First-principles data

r2SCAN gives Heusler SnTiCo₂ a free-carrier plasma energy without interband screening of 2.95 eV, an energy of the lowest plasmon mode of 15.65 eV, a solar energy absorption of an opaque layer of 50 %, a luminous transmittance of a 10 nm thick film of 11 % and an avg. Im ε_inter for λ from 800 to 2500 nm of 9.0.
r2SCAN predicts that Y2IrSi3 (P63/mmc) has a free-carrier plasma energy without interband screening of 2.80 eV, an energy of the lowest plasmon mode of 16.77 eV, a solar energy absorption of an opaque layer of 49 %, a luminous transmittance of a 10 nm thick film of 26 %, a width of the energy range where the principal components of Re ε differ in sign of 0.00 eV and an avg. Im ε_inter for λ from 800 to 2500 nm of 25.
r2SCAN predicts that β-NiLaSb₃ has a free-carrier plasma energy without interband screening of 3.26 eV, a lowest of the three principal unscreened plasma energies of 0.69 eV, an energy of the lowest plasmon mode of 14.72 eV, a Q_LSP (−ε′/ε″) at 633 nm of 0.01, a solar energy absorption of an opaque layer of 42 % and a luminous transmittance of a 10 nm thick film of 29 %.
r2SCAN gives Fe₂NbSc (Fm3̄m, no. 225) a free-carrier plasma energy without interband screening of 3.33 eV, an energy of the lowest plasmon mode of 11.15 eV, a solar energy absorption of an opaque layer of 40 %, a luminous transmittance of a 10 nm thick film of 18 % and an avg. Im ε_inter for λ from 800 to 2500 nm of 44.
r2SCAN gives Zn₈Cu₂Pt (Imm2, no. 44) a free-carrier plasma energy without interband screening of 6.52 eV, a lowest of the three principal unscreened plasma energies of 5.52 eV, an energy of the lowest plasmon mode of 13.19 eV, a Q_LSP (−ε′/ε″) at 633 nm of 0.45, a solar energy absorption of an opaque layer of 26 % and a luminous transmittance of a 10 nm thick film of 21 %.
r2SCAN predicts that GaIr₃Sc₄ (P4/mmm, no. 123) has a free-carrier plasma energy without interband screening of 3.99 eV, a lowest of the three principal unscreened plasma energies of 3.52 eV, an energy of the lowest plasmon mode of 13.38 eV, a Q_LSP (−ε′/ε″) at 633 nm of 0.52, a solar energy absorption of an opaque layer of 42 % and a luminous transmittance of a 10 nm thick film of 42 %.
r2SCAN gives Co₅Fe₄ (I4/mmm, no. 139) a free-carrier plasma energy without interband screening of 6.94 eV, a lowest of the three principal unscreened plasma energies of 6.83 eV, a solar energy absorption of an opaque layer of 35 %, a luminous transmittance of a 10 nm thick film of 27 % and an avg. Im ε_inter for λ from 800 to 2500 nm of 19.
r2SCAN predicts that Al₃GaIr₂Ca₂ (Cm, no. 8) has a free-carrier plasma energy without interband screening of 4.58 eV, a lowest of the three principal unscreened plasma energies of 2.28 eV, an energy of the lowest plasmon mode of 14.46 eV, a Q_LSP (−ε′/ε″) at 633 nm of 0.85, a solar energy absorption of an opaque layer of 41 % and a luminous transmittance of a 10 nm thick film of 45 %.
r2SCAN gives RbMo3Se3 (P63/m) a free-carrier plasma energy without interband screening of 1.69 eV, a lowest of the three principal unscreened plasma energies of 0.02 eV, an energy of the lowest plasmon mode of 0.79 eV, a threshold photon energy ħω_ib for interband absorption of 1.96 eV, a transparency bandwidth above the plasmon resonance of 1.17 eV and a solar energy absorption of an opaque layer of 66 %.
r2SCAN gives Al₈YCa₃ (R3m, no. 160) a free-carrier plasma energy without interband screening of 4.79 eV, a lowest of the three principal unscreened plasma energies of 4.56 eV, an energy of the lowest plasmon mode of 13.52 eV, a Q_LSP (−ε′/ε″) at 633 nm of 0.02, a solar energy absorption of an opaque layer of 36 % and a luminous transmittance of a 10 nm thick film of 20 %.
r2SCAN predicts that LuCuAl (P-62m) has a free-carrier plasma energy without interband screening of 4.43 eV, a lowest of the three principal unscreened plasma energies of 4.07 eV, an energy of the lowest plasmon mode of 15.01 eV, a Q_LSP (−ε′/ε″) at 633 nm of 0.14, a solar energy absorption of an opaque layer of 40 % and a luminous transmittance of a 10 nm thick film of 25 %.
r2SCAN gives Pt₆FeLi (Fm3̄m, no. 225) a free-carrier plasma energy without interband screening of 5.95 eV, an energy of the lowest plasmon mode of 22.57 eV, a Q_LSP (−ε′/ε″) at 633 nm of 0.53, a solar energy absorption of an opaque layer of 28 %, a luminous transmittance of a 10 nm thick film of 14 % and an avg. Im ε_inter for λ from 800 to 2500 nm of 53.